First-principles data

Task: estimate the PBE+D3 result for Sn3S4TeSe (P3m1).
Answer: conventional cell volume 228.2 Å³ and number of formula units Z 1

Q: What does r²SCAN give for In7P6Sb (R3m)?
A: The unit cell volume (hexagonal axes, Z = 3) is 1134 Å³.

Task: estimate the r²SCAN result for nickel silicide (Ni4Si) (I4/m).
Answer: unit cell volume 104.2 Å³ and number of formula units Z 2

Q: What does r²SCAN give for Er3NiSi5 (P-62m)?
A: The cell volume is 155.1 Å³, the number of atoms in the cell is 9 and the volume per atom is 17.23 Å³.

Task: estimate the GGA-PBEsol result for Rb4ICl7 (Amm2).
Answer: unit-cell volume 880.1 Å³ and number of atoms in the cell 24

Q: What does PET-OMAD-S (machine-learned potential) give for Ag2Bi2ZrO4Se2 (I4/mmm)?
A: The cell volume V is 355.8 Å³ and the number of atoms in the cell is 22.

Q: What does r²SCAN give for lithium gold neptunium oxide (Li2AuNpO6) (C2/m)?
A: The volume of the conventional unit cell is 252.0 Å³ and the number of formula units Z is 2.

Task: estimate the PET-MAD-S 1.6 (machine-learned potential) result for cadmium tin selenide (Cd2SnSe4) (Fmm2).
Answer: volume of the unit cell (28 atoms) 837.8 Å³

Task: estimate the r²SCAN result for HfZr2B2C2 (R-3m).
Answer: cell volume (hexagonal axes) 246.3 Å³ and number of atoms in the cell 21

Q: What does HSE give for intermetallic TaIr3 (I4/mmm)?
A: The unit cell volume is 235.3 Å³ and the number of formula units Z is 4.

Q: What does PET-OMAD-S (machine-learned potential) give for NaCl-type LuSe?
A: The volume of the unit cell is 176.2 Å³ and the number of atoms in the cell is 8.

Task: estimate the r²SCAN result for intermetallic SrPtGa3 (I4mm).
Answer: cell volume V 204.4 Å³ and number of atoms in the cell 10